DFT (PBEsol) run on InAlPAs (I2_12_12_1, no. 24), substitutional tin impurity at the aluminum site, substitution level 1/8 finished: substitutional energy = 1.73 eV
r2SCAN+U run on BaV(SO4)2 (R-3, no. 148), temp. 600 K finished: intragrain lattice thermal conductivity along a for a grain size of 100 nm = 1.6 W/m·K, lattice thermal conductivity along the b axis within a single 100 nm grain = 1.6 W/m·K, lattice thermal conductivity along the c axis within a single 100 nm grain = 1.1 W/m·K
r2SCAN meta-GGA run on Nd2CuGa3 (P6/mmm, no. 191) finished: incompressibility = 74 GPa
HSE06 hybrid DFT run on In3AlAs4 (P3m1, no. 156), under biaxial strain of -0.75% in the (0001) plane finished: calculated minimum direct energy gap = 0.836 eV, E(ε) − E(0) = 1.292 meV/atom, average in-plane normal stress (+ tensile, − compressive) = -1.032 GPa
r2SCAN+rVV10 run on UOBr (R-3m) finished: partial DOS of U 6d states at EF per eV and U atom = 0.011, partial DOS of U 5f states at EF per eV and U atom = 0.13, partial DOS of O 2p states at EF per eV and O atom = 0.002, partial DOS of Br 4p states at EF per eV and Br atom = 0.002
r2SCAN meta-GGA run on Mn3FeSi4 (R3, no. 146) finished: mean formation energy of a set of vacancies = 1.37 eV
r2SCAN with HSE06 band edges run on Y4C7 (P2_1/c, no. 14), hydrogen interstitial defect, growth conditions most conducive to defect formation finished: defect formation energy at mid-gap = -0.09 eV
r2SCAN meta-GGA run on SrCa2Pd (Cmcm, no. 63) finished: shear modulus G = 11.9 GPa, Young's modulus of elasticity = 30.6 GPa, transverse contraction ratio = 0.28, density ρ = 3.35 g/cm^3, incompressibility K = 22.4 GPa, universal elastic anisotropy index = 0.93
vdW-DF3-opt2 run on Ni3SnN (Pm-3m, no. 221) finished: wavenumber of the lowest-lying optical phonon at the Brillouin zone centre (negative if imaginary) = -49.20 cm^-1
r2SCAN meta-GGA run on LaPt4Cu (P-6m2, no. 187), (0001) slab finished: specific surface energy = 1.73 J/m²
r2SCAN+U run on BaSrMnO4 (I4mm, no. 107) finished: density of states effective mass for electrons = 1.5 mₑ, conduction-band effective DOS at 300 K = 4.6e+19 per cm³, splitting between the lowest CB and the next like-spin CB = 1.21 eV, hole effective mass = 1.7 mₑ, valence-band density-of-states effective mass = 4.7 mₑ, VB effective density of states at 300 K = 2.6e+20 per cm³
r2SCAN+rVV10 with HSE06 band edges run on Pm-3m TbZn(110) on Cm AlGa3N4(010) [wurtzite (11-20)] (remark: this method failed a lab check: a barrier's change between two metals on one substrate; 4f levels left out) finished: electron Schottky barrier = 1.39 eV, hole Schottky barrier = 2.34 eV